Computed values

formula	space group	theory	remark	ΔE vs. HCP [meV per atom]
Xe	Fmmm	r²SCAN	doubtful: it includes the strain energy of another functional's geometry	12.63